crystal & symmetry & case & method & surface energy [J/m²] \\
\hline
CsZnInCl6 & P312 & (11-20) surface, 9.7 Å film & PET-OMat-S (machine-learned potential) & 0.07 \\